First-principles data

Formula & Symmetry & Case & Method & Result & measured \\
\hline
MgMn4Te5 & P4/nmm & - & DFT-r2SCAN & D_calc 4.92 g/cc; formation energy ΔEcp relative to the most competing phases 35 meV/atom; cohesive energy 3.26 eV/atom & - \\
PdAs3 & Im-3 & - & DFT-r2SCAN & D_calc 6.69 g/cc; formation energy ΔEcp relative to the most competing phases 49 meV/atom; cohesive energy 3.39 eV/atom; electronic DOS g(EF) 0.55 per eV per atom & - \\
Ba2CdS3 & Pnma & - & DFT-r2SCAN & D_calc 4.71 g/cc; formation energy ΔEcp relative to the most competing phases -24 meV/atom; cohesive energy 4.25 eV/atom & - \\
HfAu2Al & Fm-3m & - & DFT-PBEsol & D_calc 14.29 g/cc; mean distance to the closest neighbouring atom 2.828 Å; a 6.532 Å; ⟨d⟩ from the Hf site to its 8 NNs 2.828 Å & a = 6.55 Å (Cu2AlMn type, from two-phase alloy of this nominal composition, X-ray powder diffraction) \\
K2AgVSe4 & Fddd & - & r2SCAN+rVV10 & D_calc 4.10 g/cc; cohesive energy 3.58 eV/atom & - \\
Cd2GeSe4 & I-4 & - & r2SCAN+rVV10 & D_calc 5.51 g/cc; formation energy ΔEcp relative to the most competing phases -4 meV/atom; cohesive energy 3.06 eV/atom & - \\
Na2Hf2As2O & I4/mmm & - & DFT-r2SCAN & D_calc 6.67 g/cc; formation energy ΔEcp relative to the most competing phases 97 meV/atom; cohesive energy 4.74 eV/atom; electronic DOS g(EF) 0.36 per eV per atom & - \\
AuPb2 & I4/mcm & - & DFT-PBE & D_calc 12.55 g/cc; formation energy ΔEcp relative to the most competing phases -16 meV/atom; cohesive energy 3.07 eV/atom; electronic DOS g(EF) 0.36 per eV per atom & - \\
LiTeO3 & R3 & - & DFT-r2SCAN & D_calc 5.29 g/cc; cohesive energy 3.88 eV/atom & - \\
iron diantimonide & Pnnm & NM calculation & r2SCAN+rVV10 & D_calc 8.46 g/cc; cohesive energy 3.40 eV/atom & FeSb2 (marcasite, Pnnm): density = 8.27 g/cm³ (from X-ray cell) \\
LiBa3Pd & P6_3/mmc & - & r2SCAN+rVV10 & D_calc 3.78 g/cc; cohesive energy 2.76 eV/atom; electronic DOS g(EF) 0.658 per eV per atom & - \\
blue gold (AuIn2) & - & uniaxially strained by +2% along [110] & DFT-PBEsol & D_calc 10.08 g/cc; mean distance to the closest neighbouring atom 2.825 Å; shortest bond length from In to its first coordination sphere 2.825 Å; distance from In to its farthest first-shell neighbor 2.850 Å; ⟨ε⊥⟩ -0.596 % & unstrained AuIn2 (Fm-3m): density = 10.3 g/cm³ \\
LiPd2Zn & Fm-3m & no spin & DFT-r2SCAN & D_calc 8.84 g/cc; cohesive energy 3.40 eV/atom; electronic DOS g(EF) 0.17 per eV per atom & - \\
RbTaO2(OH)2 & Ama2 & - & DFT-r2SCAN & D_calc 5.07 g/cc; formation energy ΔEcp relative to the most competing phases 51 meV/atom; cohesive energy 5.22 eV/atom & - \\
AgBiP2S6 & P-1 & - & r2SCAN+D4 & D_calc 4.30 g/cc; formation energy ΔEcp relative to the most competing phases -10 meV/atom & - \\
NaMnSb & P4/nmm & - & r2SCAN+rVV10 & D_calc 4.56 g/cc; formation energy ΔEcp relative to the most competing phases -134 meV/atom; cohesive energy 2.96 eV/atom & density = 4.39 g/cm³ (Cu2Sb type, measured density) \\